Simulation summary

Crystal, Symmetry, Functional, Result
Ca5CrN5, C2/m, r²SCAN, CBM effective mass 0.78 m0
Mn1 Sn3 V12, Pmmm, r²SCAN, V 3d partial density of states at the Fermi level per eV per V atom 0.96; Mn 3d partial density of states at the Fermi level per eV per Mn atom 0.46; Sn 5s partial density of states at the Fermi level per eV per Sn atom 0.013; Sn 5p partial density of states at the Fermi level per eV per Sn atom 0.10
C8H9ClN4O, P-1, r2SCAN+rVV10, m*_h (12° off [011]) 4.3 m0; effective hole mass m_h parallel to [01−1] 8.6 m0; m_h* (7° from a*) 34 m0
Mn3 Nb1 Ni2 O24 P6, P1, r2SCAN+U, effective density of states in the valence band at room temperature 8.8e+19 per cm³; separation of the two highest valence bands in the VBM spin channel 0.28 eV; energy offset to the valence-band maximum of the other spin channel 0.35 eV